Crystal & Symmetry & Functional & Result \\
\hline
CsCl-type potassium chloride & - & DFT-PBEsol & unit cell volume 52.30 Å³; number of formula units Z 1; volume per atom 26.15 Å³ \\
red bronze KMo3O9 & - & vdW-DF-cx & cell volume (Z = 4) 712.4 Å³ \\
Fr2HfH6 & P-3m1, no. 164 & PET-MAD-S 1.6+D3(BJ) (machine-learned potential) & unit cell volume (9 atoms) 190.0 Å³; volume per atom 21.11 Å³ \\
Ba4Rh2AuZn & P-6m2, no. 187 & r2SCAN+rVV10 & unit cell volume (8 atoms) 297.8 Å³ \\
Sc2BiSbO6 & R3, no. 146 & DFT-HSE06 & cell volume (hexagonal axes, 30 atoms) 442.8 Å³ \\
Sc4GaN5 & R-3m, no. 166 & MACE-MPA-0+D3(BJ) (machine-learned potential) & unit cell volume (hexagonal axes) 324.6 Å³; number of formula units Z 3; volume per atom 10.82 Å³ \\
Sc2InN3 & I4/mmm, no. 139 & DFT-PBE & conventional cell volume (Z = 2) 145.8 Å³; volume per atom 12.15 Å³ \\
In3AlAs4 & Cm, no. 8 & optB86b-vdW & unit cell volume 438.6 Å³; number of formula units Z 2 \\
Ge7S3 & P-3, no. 147 & DFT-HSE06 & conventional cell volume 506.2 Å³; number of formula units Z 2 \\
BiGaO2Te & I4mm, no. 107 & DFT-r2SCAN & volume of the unit cell (Z = 2) 175.7 Å³; volume per atom 17.57 Å³ \\
K3Ta2NbO9 & P4/mmm, no. 123 & SevenNet-l3i5 (machine-learned potential) & unit cell volume 197.7 Å³; number of formula units Z 1; volume per atom 13.18 Å³ \\
CaNiAlSi2 & I-4m2, no. 119 & LAK & cell volume V 166.0 Å³; number of atoms in the cell 10 \\